DFT results

- AuGeSiP3 (space group Cm, #8): r2SCAN meta-GGA formation enthalpy -0.11 eV/atom
- NaYCl4 (space group P2/c): r2SCAN+rVV10 n(Y 4d) per atom summed over filled states 1.6, n(Cl 3p) per atom summed over filled states 5.5, occupied Cl 3p band center relative to the valence band maximum -1.28 eV
- MgZnGeO4 (space group Imma, #74): DFT (PBEsol) VRH shear modulus G 83.25 GPa, Young's modulus E in the Hill approximation 215.9 GPa, maximum zone-centre vibrational frequency of the computational cell 736.2 1/cm, ΔH_mix relative to Mg2GeO4 (Fd-3m) and Zn2GeO4 (Fd-3m) -5.026 meV per atom, Poisson's ratio ν_H in the Hill approximation 0.296, longitudinal wave velocity of the polycrystalline aggregate 7.402 km s⁻¹
- Pt4Fe4Ga (space group I4/mmm, #139): r2SCAN meta-GGA formation enthalpy -0.30 eV/atom
- NiPdS4 (space group C2/c, #15), at 600 K: r2SCAN+rVV10 lattice heat conductivity 2.9 W/mK, isotopically pure lattice thermal conductivity 2.9 W/mK, lattice thermal conductivity at a grain size of 100 nm 2.3 W/mK, phonon thermal diffusivity 1.3 mm²/s, volumetric heat capacity at constant volume 2.18 MJ/(m³ K), C_v-weighted anharmonic phonon linewidth as % of frequency 4.7
- La2Ni4SbAs3 (space group P-4m2, #115): r2SCAN meta-GGA shear modulus of elasticity 50.2 GPa, Young's modulus (Y) 132 GPa, Poisson's ratio ν 0.31, calculated density 8.00 g/cm3, bulk modulus 118 GPa, universal anisotropic index 0.09
- InAl3As2Sb2 (space group R3m): DFT-LDA lowest q = 0 optical phonon frequency ν_opt (minus sign if imaginary) 40.36 1/cm
- HfS2 (space group P63/mmc), electrons: r2SCAN with spin–orbit coupling (PF/τ)_max (300 K) 15 ×10¹⁰ W/(m K² s), (PF/τ)_max (600 K) 42 ×10¹⁰ W/(m K² s), (PF/τ)_max (900 K) 79 ×10¹⁰ W/(m K² s)